r2SCAN gives LaYMg₂Ni₈ in R3m, No. 160 an elastic constant C11 of 205 GPa, an elastic constant C12 of 89.3 GPa, an elastic constant C13 of 83.4 GPa, an elastic constant C33 of 205 GPa, an elastic constant C44 of 50.9 GPa and an elastic constant C14 of -9.6 GPa.

r2SCAN gives La₂CoAl₈ in P4/mmm, No. 123 an elastic constant C11 of 168 GPa, an elastic constant C12 of 38.4 GPa, an elastic constant C13 of 32.2 GPa, an elastic constant C33 of 170 GPa, an elastic constant C44 of 58.0 GPa and an elastic constant C66 of 64.4 GPa.

r2SCAN+rVV10 predicts that SeS₂ in P1, No. 1 has an elastic constant C45 of -1.1 GPa, an elastic constant C46 of 0.0 GPa and an elastic constant C56 of 0.1 GPa.

r2SCAN+rVV10 gives PtPS₄ in P1̄, No. 2 an elastic constant C11 of 30.7 GPa, an elastic constant C12 of 16.1 GPa, an elastic constant C13 of 14.7 GPa, an elastic constant C22 of 22.8 GPa, an elastic constant C23 of 14.0 GPa and an elastic constant C33 of 23.5 GPa.

r2SCAN gives BaSrAuO3 in C2/m an elastic constant C11 of 212 GPa, an elastic constant C12 of 75.9 GPa, an elastic constant C13 of 64.0 GPa, an elastic constant C22 of 190 GPa, an elastic constant C23 of 33.5 GPa and an elastic constant C33 of 119 GPa.

r2SCAN+rVV10 predicts that Nb₂PtTe₆ in C2/m, No. 12 has an elastic constant C44 of 14.8 GPa, an elastic constant C55 of 12.8 GPa, an elastic constant C66 of 12.0 GPa, an elastic constant C15 of 5.7 GPa, an elastic constant C25 of 0.9 GPa and an elastic constant C35 of 5.8 GPa.

r2SCAN+rVV10 gives Ca₂BiF in P2₁/c, No. 14 an elastic constant C11 of 107 GPa, an elastic constant C12 of 29.7 GPa, an elastic constant C13 of 21.1 GPa, an elastic constant C22 of 84.7 GPa, an elastic constant C23 of 26.5 GPa and an elastic constant C33 of 60.9 GPa.

r2SCAN+rVV10 gives La₂YIn₃Te₆ in C2/m, No. 12 an elastic constant C11 of 55.2 GPa, an elastic constant C12 of 14.6 GPa, an elastic constant C13 of 23.1 GPa, an elastic constant C22 of 54.9 GPa, an elastic constant C23 of 22.8 GPa and an elastic constant C33 of 51.5 GPa.

r2SCAN predicts that Fe₂Zn in Cmcm, No. 63 has an elastic constant C44 of 126 GPa, an elastic constant C55 of 43.9 GPa and an elastic constant C66 of 123 GPa.

r2SCAN gives LaY2InN in P4/mmm an elastic constant C11 of 160 GPa, an elastic constant C12 of 55.5 GPa, an elastic constant C13 of 37.1 GPa, an elastic constant C33 of 167 GPa, an elastic constant C44 of 48.7 GPa and an elastic constant C66 of 74.7 GPa.

r2SCAN predicts that BaNi₄Si₄ in I4/m, No. 87 has an elastic constant C11 of 143 GPa, an elastic constant C12 of 83.4 GPa, an elastic constant C13 of 110 GPa, an elastic constant C33 of 195 GPa, an elastic constant C44 of 48.0 GPa and an elastic constant C66 of 70.9 GPa.

r2SCAN predicts that MnFeZn6 in P4/mmm has an elastic constant C11 of 184 GPa, an elastic constant C12 of 40.0 GPa, an elastic constant C13 of 94.3 GPa, an elastic constant C33 of 140 GPa, an elastic constant C44 of 78.4 GPa and an elastic constant C66 of 40.3 GPa.

r2SCAN+U predicts that Nd2CoPtO6 in P21/c has an elastic constant C46 of -6.3 GPa.

r2SCAN predicts that K₂PtF₆ in P3̄m1, No. 164 has an elastic constant C11 of 64.3 GPa, an elastic constant C12 of 23.0 GPa, an elastic constant C13 of 20.9 GPa, an elastic constant C33 of 47.1 GPa, an elastic constant C44 of 13.6 GPa and an elastic constant C14 of -2.8 GPa.

r2SCAN gives Y₂NiGa in P2₁/m, No. 11 an elastic constant C44 of 38.9 GPa, an elastic constant C55 of 23.1 GPa, an elastic constant C66 of 50.1 GPa, an elastic constant C15 of 2.0 GPa, an elastic constant C25 of 2.9 GPa and an elastic constant C35 of 5.9 GPa.

r2SCAN predicts that Mg₆Pt₅Zn in P2/m, No. 10 has an elastic constant C44 of 62.0 GPa, an elastic constant C55 of 26.2 GPa, an elastic constant C66 of 69.5 GPa, an elastic constant C15 of -18.3 GPa, an elastic constant C25 of 14.5 GPa and an elastic constant C35 of -1.1 GPa.

r2SCAN+U predicts that FeB₄O₇ in P2₁/m, No. 11 has an elastic constant C11 of 406 GPa, an elastic constant C12 of 124 GPa, an elastic constant C13 of 175 GPa, an elastic constant C22 of 421 GPa, an elastic constant C23 of 137 GPa and an elastic constant C33 of 375 GPa.

r2SCAN gives PdAu₂Al₂ in Cmc2₁, No. 36 an elastic constant C11 of 226 GPa, an elastic constant C12 of 104 GPa, an elastic constant C13 of 137 GPa, an elastic constant C22 of 195 GPa, an elastic constant C23 of 95.6 GPa and an elastic constant C33 of 159 GPa.

r2SCAN+U gives tetragonal perovskite KMnF₃ in I4/mcm, No. 140 an elastic constant C11 of 91.0 GPa, an elastic constant C12 of 44.3 GPa, an elastic constant C13 of 48.4 GPa, an elastic constant C33 of 129 GPa, an elastic constant C44 of 20.2 GPa and an elastic constant C66 of 39.7 GPa.

r2SCAN predicts that Ca₄PtCu₃ in Pmm2, No. 25 has an elastic constant C44 of 27.5 GPa, an elastic constant C55 of 27.0 GPa and an elastic constant C66 of 26.3 GPa.

r2SCAN predicts that Ca₄Co₃C₅ in P1̄, No. 2 has an elastic constant C45 of -2.3 GPa, an elastic constant C46 of 0.2 GPa and an elastic constant C56 of 2.9 GPa.

r2SCAN gives Sr₂GaGeN in P2₁/m, No. 11 an elastic constant C46 of 4.0 GPa.

r2SCAN gives Ag₂AsS₂ in C2/m, No. 12 an elastic constant C46 of 0.9 GPa.

r2SCAN+rVV10 gives C₁₆H₇CuN₉ in P1̄, No. 2 an elastic constant C11 of 24.8 GPa, an elastic constant C12 of 7.5 GPa, an elastic constant C13 of 15.9 GPa, an elastic constant C22 of 16.3 GPa, an elastic constant C23 of 14.6 GPa and an elastic constant C33 of 38.5 GPa.

r2SCAN predicts that Cr₃IrN in Pm3̄m, No. 221 has an elastic constant C11 of 405 GPa, an elastic constant C12 of 89.2 GPa and an elastic constant C44 of 131 GPa.

r2SCAN gives Mg₆NiPt₅ in Cmmm, No. 65 an elastic constant C11 of 208 GPa, an elastic constant C12 of 82.4 GPa, an elastic constant C13 of 110 GPa, an elastic constant C22 of 207 GPa, an elastic constant C23 of 109 GPa and an elastic constant C33 of 156 GPa.

r2SCAN predicts that CuAlSnS4 in Imma has an elastic constant C11 of 153 GPa, an elastic constant C12 of 35.2 GPa, an elastic constant C13 of 68.6 GPa, an elastic constant C22 of 162 GPa, an elastic constant C23 of 68.8 GPa and an elastic constant C33 of 126 GPa.

r2SCAN gives ZrGe in Pnma, No. 62 an elastic constant C44 of 49.0 GPa, an elastic constant C55 of 77.9 GPa and an elastic constant C66 of 128 GPa.

r2SCAN+U predicts that LaCrRuO₆ in P1̄, No. 2 has an elastic constant C44 of 53.7 GPa, an elastic constant C55 of 51.7 GPa, an elastic constant C66 of 63.8 GPa, an elastic constant C14 of 0.4 GPa, an elastic constant C15 of -25.6 GPa and an elastic constant C16 of -6.0 GPa.

r2SCAN gives YZnGe in P6₃/mmc, No. 194 an elastic constant C11 of 185 GPa, an elastic constant C12 of 52.3 GPa, an elastic constant C13 of 49.8 GPa, an elastic constant C33 of 114 GPa and an elastic constant C44 of 69.6 GPa.

r2SCAN gives ZrRhPt in P6₃/mmc, No. 194 an elastic constant C11 of 307 GPa, an elastic constant C12 of 203 GPa, an elastic constant C13 of 129 GPa, an elastic constant C33 of 359 GPa and an elastic constant C44 of 24.6 GPa.

r2SCAN predicts that Ca₆FeN₅ in P6₃/mcm, No. 193 has an elastic constant C11 of 148 GPa, an elastic constant C12 of 65.9 GPa, an elastic constant C13 of 37.6 GPa, an elastic constant C33 of 167 GPa and an elastic constant C44 of 26.9 GPa.